SrTiN2 (space group P4/nmm) by DFT-r2SCAN -> density 4.65 g/cc, decomposition energy (negative if stable) -129 meV per atom
Sr6Ti3MoO14 (space group Pmm2) by DFT-HSE06 -> calculated bandgap 0.0 eV